Within r2SCAN+rVV10, tetragonal Zn2SiTe4 (space group #121) (at 300 K) is found to have a phonon thermal conductivity (κ_ph) of 5.4 W/(m·K), an isotopically pure lattice thermal conductivity of 5.5 W/(m·K), a phonon thermal conductivity for a grain size of 100 nm of 2.8 W/(m·K), a lattice component of thermal diffusivity of 4.1 mm²/s, a constant-volume heat capacity of 1.31 MJ/(m³ K) and a heat-capacity-weighted anharmonic linewidth-to-frequency ratio in percent of 0.96.
Within r2SCAN+rVV10, orthorhombic Cs2Ni3Se4 (space group #69) (at 300 K) is found to have a phonon thermal conductivity (κ_ph) of 2.2 W/(m·K), an isotopically pure lattice thermal conductivity of 2.3 W/(m·K), a phonon thermal conductivity for a grain size of 100 nm of 1.7 W/(m·K), a lattice component of thermal diffusivity of 1.5 mm²/s, a constant-volume heat capacity of 1.51 MJ/(m³ K) and a heat-capacity-weighted anharmonic linewidth-to-frequency ratio in percent of 1.3.
Within r²SCAN, LaY7O12 (space group I212121) (at 300 K) is found to have a phonon thermal conductivity (κ_ph) of 8.7 W/(m·K), an isotopically pure lattice thermal conductivity of 8.7 W/(m·K), a phonon thermal conductivity for a grain size of 100 nm of 4.3 W/(m·K), a lattice component of thermal diffusivity of 3.9 mm²/s, a constant-volume heat capacity of 2.21 MJ/(m³ K) and a heat-capacity-weighted anharmonic linewidth-to-frequency ratio in percent of 1.5.
Within r²SCAN, cubic PtGeTe (space group #198) (at 300 K) is found to have a phonon thermal conductivity (κ_ph) of 15 W/(m·K), an isotopically pure lattice thermal conductivity of 15 W/(m·K), a phonon thermal conductivity for a grain size of 100 nm of 6.8 W/(m·K), a lattice component of thermal diffusivity of 7.7 mm²/s, a constant-volume heat capacity of 1.90 MJ/(m³ K) and a heat-capacity-weighted anharmonic linewidth-to-frequency ratio in percent of 0.31.
orthorhombic V2SiO4 (space group #62) (at 300 K) was studied in r2SCAN+U, where its a-axis phonon thermal conductivity κ_ph equals 16 W/(m·K), its lattice thermal conductivity κ_l in the b direction equals 20 W/(m·K) and its κ_L,c equals 25 W/(m·K).
monoclinic ZrSe2S (space group #11) (at 300 K) was studied in r2SCAN+rVV10, where its a-axis phonon thermal conductivity κ_ph equals 3.1 W/(m·K), its lattice thermal conductivity κ_l in the b direction equals 5.2 W/(m·K) and its κ_L,c equals 0.69 W/(m·K).
MAB phase Mn2AlB2 (space group Cmmm) (at 300 K) was studied in r²SCAN (remark: metallic, and in good metals electrons carry most of the heat; the lattice part leaves out scattering by electrons, so may be too high), where its phonon thermal conductivity (κ_ph) equals 35 W/(m·K), its isotopically pure lattice thermal conductivity equals 35 W/(m·K), its phonon thermal conductivity for a grain size of 100 nm equals 21 W/(m·K), its lattice component of thermal diffusivity equals 11 mm²/s, its constant-volume heat capacity equals 3.19 MJ/(m³ K) and its heat-capacity-weighted anharmonic linewidth-to-frequency ratio in percent equals 0.56.
molybdenite (molybdenum disulphide) (space group #194) (at 300 K) was studied in r2SCAN+rVV10, where its phonon thermal conductivity (κ_ph) equals 68 W/(m·K), its isotopically pure lattice thermal conductivity equals 82 W/(m·K), its phonon thermal conductivity for a grain size of 100 nm equals 27 W/(m·K), its lattice component of thermal diffusivity equals 36 mm²/s, its constant-volume heat capacity equals 1.92 MJ/(m³ K) and its heat-capacity-weighted anharmonic linewidth-to-frequency ratio in percent equals 0.19. Experimentally, it has a thermal conductivity of 50 W/(m K) (multilayer, approximate).
hexagonal CrN (chromium nitride) (space group #194) (at 300 K) was studied in r²SCAN, where its phonon thermal conductivity (κ_ph) equals 81 W/(m·K), its isotopically pure lattice thermal conductivity equals 83 W/(m·K), its phonon thermal conductivity for a grain size of 100 nm equals 32 W/(m·K), its lattice component of thermal diffusivity equals 24 mm²/s, its constant-volume heat capacity equals 3.34 MJ/(m³ K) and its heat-capacity-weighted anharmonic linewidth-to-frequency ratio in percent equals 0.56. When CrN (Fm-3m) is measured, the thermal conductivity is 12 W/(m K) (294 K, approximate value).
Within r2SCAN+U, Bi2FePd3O8 (space group P-1) (at 300 K) (remark: metallic, and in good metals electrons carry most of the heat; the lattice part leaves out scattering by electrons, so may be too high) is found to have an a-axis phonon thermal conductivity κ_ph of 3.6 W/(m·K), a lattice thermal conductivity κ_l in the b direction of 5.3 W/(m·K) and a κ_L,c of 4.8 W/(m·K).
Cu2CrS4 (space group I-42m) (at 600 K) was studied in r2SCAN+rVV10, where its phonon thermal conductivity (κ_ph) equals 3.9 W/(m·K), its isotopically pure lattice thermal conductivity equals 3.9 W/(m·K), its phonon thermal conductivity for a grain size of 100 nm equals 2.9 W/(m·K), its lattice component of thermal diffusivity equals 1.9 mm²/s, its constant-volume heat capacity equals 2.06 MJ/(m³ K) and its heat-capacity-weighted anharmonic linewidth-to-frequency ratio in percent equals 3.3.
Within r2SCAN+rVV10, rhombohedral SrAl2As2 (space group #166) (at 600 K) is found to have an a-axis phonon thermal conductivity κ_ph of 6.1 W/(m·K), a lattice thermal conductivity κ_l in the b direction of 6.1 W/(m·K) and a κ_L,c of 4.9 W/(m·K).
trigonal Ba6PtTi5O18 (space group #156) (at 300 K) was studied in r²SCAN, where its phonon thermal conductivity (κ_ph) equals 2.4 W/(m·K), its isotopically pure lattice thermal conductivity equals 2.4 W/(m·K), its phonon thermal conductivity for a grain size of 100 nm equals 2.0 W/(m·K), its lattice component of thermal diffusivity equals 0.96 mm²/s, its constant-volume heat capacity equals 2.49 MJ/(m³ K) and its heat-capacity-weighted anharmonic linewidth-to-frequency ratio in percent equals 3.4.
Within r²SCAN, hexagonal La3NiAlS7 (space group #173) (at 300 K) is found to have an a-axis phonon thermal conductivity κ_ph of 1.6 W/(m·K), a lattice thermal conductivity κ_l in the b direction of 1.6 W/(m·K) and a κ_L,c of 2.4 W/(m·K).
Within r2SCAN+U, monoclinic NiGa2TeO6 (space group #15) (at 600 K) is found to have a phonon thermal conductivity (κ_ph) of 3.8 W/(m·K), an isotopically pure lattice thermal conductivity of 3.9 W/(m·K), a phonon thermal conductivity for a grain size of 100 nm of 3.0 W/(m·K), a lattice component of thermal diffusivity of 1.2 mm²/s, a constant-volume heat capacity of 3.23 MJ/(m³ K) and a heat-capacity-weighted anharmonic linewidth-to-frequency ratio in percent of 4.0.
mitrofanovite Pt3Te4 (space group R-3m) (at 600 K) was studied in r2SCAN+rVV10 (remark: metallic, and in good metals electrons carry most of the heat; by r2SCAN, their part is 39 W/(m K) at 300 K; the lattice part leaves out scattering by electrons, so may be too high), where its phonon thermal conductivity (κ_ph) equals 4.8 W/(m·K), its isotopically pure lattice thermal conductivity equals 4.8 W/(m·K), its phonon thermal conductivity for a grain size of 100 nm equals 3.5 W/(m·K), its lattice component of thermal diffusivity equals 2.8 mm²/s, its constant-volume heat capacity equals 1.73 MJ/(m³ K) and its heat-capacity-weighted anharmonic linewidth-to-frequency ratio in percent equals 1.3.